Simulation summary

Pb2SnTi3O9 (lead tin titanium oxide) [P4/mmm], at 2 GPa by DFT-PBEsol → volume per atom 12 Å³/atom
SrPt2SnSb [P21/m] by DFT-r2SCAN → electric field gradient (EFG) V_zz at antimony nuclei 4.20 ×10²¹ V/m², electric field gradient asymmetry η at the antimony nucleus 0.16, absolute value of the nuclear quadrupole coupling constant of antimony 55.1 MHz, highest NQR transition frequency for Sb 16.4 MHz